With AM05, we obtain for ordered In0.5Ga0.5Sb0.5As0.5 (space group R3m) a cell volume (hexagonal axes, 24 atoms) of 700.9 Å³ and a volume per atom of 29.20 Å³.
With SevenNet-l3i5 (machine-learned potential), we obtain for GaInSc4N2 (space group P-6m2) a cell volume of 132.5 Å³ and a number of formula units Z of 1.
With r2SCAN, we obtain for monoclinic InVO4 (space group C2/m) a cell volume (48 atoms) of 662.9 Å³.
With r2SCAN, we obtain for MnCu2 (space group P4/nmm) a cell volume of 74.88 Å³ and a number of atoms in the cell of 6.
Calculations on NbSm2Na5O8 (space group P2/m) with HSE06 yield a cell volume of 217.6 Å³ and a number of formula units Z of 1.
Calculations on Sn2GaNiO6 (space group R3) with vdW-DF2 yield a cell volume (hexagonal axes, Z = 3) of 376.5 Å³.
With MACE-MPA-0 (machine-learned potential), we obtain for TaAs2 (space group C2/m) a cell volume (Z = 4) of 218.8 Å³.
Calculations on HgCs2F4 (space group I4/mmm) with r2SCAN yield a cell volume of 312.9 Å³ and a number of atoms in the cell of 14.
Calculations on rhombohedral Al4C3 (space group R-3m) with r2SCAN+rVV10 yield a cell volume (hexagonal axes) of 240.0 Å³ and a number of atoms in the cell of 21.
With PBEsol, we obtain for AgS4I (space group I41/a) a cell volume (Z = 4) of 633.0 Å³.
With GAM, we obtain for half-Heusler SnPtTi a cell volume (Z = 4) of 246.8 Å³.
With LDA, we obtain for B3GaN4 (space group P3m1) a cell volume (8 atoms) of 56.25 Å³ and a volume per atom of 7.031 Å³.
Calculations on CoNi2Ru2 (space group Immm) with r2SCAN yield a cell volume of 118.2 Å³, a number of atoms in the cell of 10 and a volume per atom of 11.82 Å³.
Calculations on SrZn2Bi2 (space group P-3m1) with HSE12s yield a cell volume of 147.9 Å³ and a number of formula units Z of 1.
Calculations on Sn2In3RhCa3 (space group P-62m) with r2SCAN yield a cell volume (Z = 1) of 225.6 Å³ and a volume per atom of 25.07 Å³.
With PBEsol, we obtain for ZnAuSb (space group P63mc) a cell volume of 127.9 Å³ and a number of atoms in the cell of 6.
With rev-vdW-DF2, we obtain for SnSiC2 (space group P-6m2) a cell volume of 68.18 Å³, a number of formula units Z of 1 and a volume per atom of 17.04 Å³.
With MACE-MPA-0 (machine-learned potential), we obtain for BaPO3 (space group P21/c) a cell volume (Z = 4) of 365.1 Å³.
Calculations on Na2MnSnI6 (space group R3) with LDA yield a cell volume (hexagonal axes, Z = 3) of 1037 Å³.
Calculations on Fe3Cr (space group P-6m2) with MEAM (force field) yield a cell volume of 47.26 Å³ and a number of formula units Z of 1.
With PBEsol, we obtain for ordered W0.5Mo0.5 (space group P4/nmm) a cell volume (4 atoms) of 62.12 Å³ and a volume per atom of 15.53 Å³.
Calculations on In3PS3 (space group P3m1) with r2SCAN+rVV10 yield a cell volume (7 atoms) of 170.8 Å³.
With r2SCAN, we obtain for WV2 (space group Cmme) a cell volume (Z = 4) of 170.3 Å³.
Calculations on CdAlSbS (space group R3m) with r2SCAN yield a cell volume (hexagonal axes) of 328.0 Å³ and a number of formula units Z of 3.
With PBEsol, we obtain for Co9MoTa2 (space group R-3m) a cell volume (hexagonal axes) of 409.0 Å³ and a number of atoms in the cell of 36.
With r2SCAN+D3(BJ), we obtain for HfSSe (space group C2/m) a cell volume of 573.1 Å³, a number of formula units Z of 8 and a volume per atom of 23.88 Å³.
Calculations on Au5Y (space group Cm) with r2SCAN yield a cell volume of 233.4 Å³ and a number of formula units Z of 2.
With HSE06+D3, we obtain for rock-salt TmAs (space group Fm-3m) a cell volume (Z = 4) of 178.4 Å³ and a volume per atom of 22.30 Å³.
Calculations on Pd6GeBi (space group R-3m) with PBE yield a cell volume (hexagonal axes, 24 atoms) of 398.9 Å³.
Calculations on Al4Ag5 (space group I4/mmm) with EAM (force field) yield a cell volume (18 atoms) of 301.3 Å³ and a volume per atom of 16.74 Å³.
With PBEsol, we obtain for HgMgO2 (space group C2/c) a cell volume of 207.8 Å³, a number of formula units Z of 4 and a volume per atom of 12.98 Å³.
With r2SCAN+U, we obtain for K2Mn5F12 (space group R-3) a cell volume (hexagonal axes) of 769.5 Å³ and a number of atoms in the cell of 57.